Simulation summary

Q: What does r2SCAN give for the (11-20) ZnMoF₆ surface (space group R-3) (13.0-Å-thick slab)?
A: The mean distance to the closest neighbouring atom is 1.932 Å, the separation of the film's two opposite outermost atomic planes is 12.37 Å and the minimum nearest-neighbour distance is 1.862 Å.

Task: estimate the HSE06 result for Mg₄Sn₃GeAs₈ (space group P1) (under uniaxial strain of +2% in the [001] direction, other dimensions fixed).
Answer: mean distance to the closest neighbouring atom 2.564 Å, minimum first-shell coordination distance d_min of Ge 2.450 Å and first-shell Ge bond distance (max.) 2.462 Å

Task: estimate the r2SCAN result for In₇Pb₅ (space group Pmm2) (+2.25% (001) biaxial strain, out-of-plane dimension fixed).
Answer: mean distance to the closest neighbouring atom 3.398 Å, minimum first-shell coordination distance d_min of In 3.368 Å and first-shell In bond distance (max.) 3.792 Å

Task: estimate the r2SCAN result for SrF₂ (space group P-62m) (cell parameters taken from BaF₂).
Answer: mean distance to the closest neighbouring atom 2.629 Å and mean distance d_avg of the 9 nearest atoms from the Sr site 2.742 Å

Task: estimate the r2SCAN result for the (11-20) InScO₃ surface (space group R3m) (6.8-Å-thick slab).
Answer: mean distance to the closest neighbouring atom 2.021 Å, separation of the film's two opposite outermost atomic planes 5.624 Å and minimum nearest-neighbour distance 1.950 Å

Task: estimate the HSE06 result for α-cristobalite SiO2 (space group P41212) (+1% biaxial strain in the (001) plane, other dimensions held).
Answer: mean distance to the closest neighbouring atom 1.608 Å, minimum first-shell coordination distance d_min of O 1.608 Å and first-shell O bond distance (max.) 1.608 Å

Task: estimate the r2SCAN result for Zr₃Sb (space group Pm-3m) (cell parameters taken from Ti₃Sb).
Answer: mean distance to the closest neighbouring atom 2.928 Å and mean distance d_avg of the 12 nearest atoms from the Zr site 2.928 Å

Q: What does PBEsol give for Rh₅NiCu₄ (space group P3m1) (cell parameters taken from Co₅NiCu₄)?
A: The mean distance to the closest neighbouring atom is 2.424 Å and the mean distance d_avg of the 12 nearest atoms from the Rh site is 2.501 Å.